First-principles data

| Compound | Method | d_min (film–substrate) [angstrom] | Interfacial dipole shift [eV] |
|---|---|---|---|
| Pm3̄m Ni₃Ge (100) on P2₁/c bismuth oxide (101̄) | r2SCAN+rVV10 | 1.87 | 1.64 |